First-principles data

According to GGA-PBEsol, Cu2B2S3Se (C2) ((001)-plane biaxial strain: +2%) has a calculated energy band gap of 1.50 eV. According to HSE06 + spin-orbit coupling, negative charge carriers (e⁻) in KLaO2 (R-3m) has a maximum PF/τ at 300 K of 12 ×10¹⁰ W/(m K² s), a maximum PF/τ at 600 K of 35 ×10¹⁰ W/(m K² s) and a maximum PF/τ at 900 K of 66 ×10¹⁰ W/(m K² s). According to r²SCAN, Sc2MoB6 (P6/mmm) has a real relative permittivity (n² − k²) at 633 nm of 1.4 and an Im(ε) at 633 nm of 20. At the r²SCAN+rVV10 level, Cs3Pm2AcTe6 (C2/m) (remark: 4f levels left out) shows a distance to the convex hull of 5 meV per atom, a ρ of 5.51 g/cm³ and a DFT+SOC formation energy of -1.695 eV per atom. According to r²SCAN+rVV10, Ba2RhPtN (P4/mmm) has a percentage of solar radiation absorbed by an opaque slab of 51 %, a daylight transmittance of a 10 nm film of 36 %, a bandwidth of hyperbolic dispersion of 0.72 eV and a mean imaginary part of the interband dielectric function from 800 to 2500 nm of 20. According to r²SCAN + spin-orbit coupling, CoMn2Se4 (C2/m) has a Co orbital moment for magnetization along the b axis of 0.051 Bohr magnetons. At the r²SCAN level, LaFeNiAs2 (I-4m2) shows an EFG Vzz (La) of -0.59 ×10²¹ V/m², an EFG asymmetry parameter η at the La site of 0.33, an abs(CQ) for La of 2.96 MHz, a highest nuclear quadrupole resonance frequency of lanthanum of 0.627 MHz, an EFG Vzz (Fe) of 3.58 ×10²¹ V/m² and an EFG asymmetry parameter η at the Fe site of 0.02. According to r²SCAN+rVV10, PrCd (111) (Pm-3m) with a Pt (111) (Fm-3m) overlayer has a work of separation of 3.90 J/m^2, a minimum distance across the interface d_min of 2.79 angstrom and a ΔΦ (Pt relative to PrCd) of 3.22 eV. At the r²SCAN + spin-orbit coupling level, Fr2KMnF6 (I4/mmm) shows a MAE density of 0.62 MJ/m³, a MCA energy of 0.74 meV per magnetic atom, an anisotropy field of 6.4 T, a κ (magnetic hardness) of 3.62, a BH_max limit of 12 kJ/m³ and a spin part of the magnetisation of 0.24 T. According to r²SCAN+rVV10, TlSrYCl6 (P-31c) has a V/N of 32.5 Å^3/atom. According to r²SCAN with HSE06 band edges, an As-for-S substitution in pyrite-type ruthenium(IV) sulfide (Pa-3) (remark: further charges may be stable) has a (0/-1) charge transition level above the VBM of 0.06 eV and a (0/-1) charge transition level below the CBM of 1.68 eV. At the r²SCAN level, Hf2ReCo3 (P63/mmc) shows a max. atomic moment of 1.39 Bohr magnetons, a net magnetization of 0.00 T, a magnitude of the spin polarisation P at the Fermi energy of 0.00 % and a ferromagnetic stabilization energy relative to the lowest competing magnetic order of -27 meV per magnetic atom.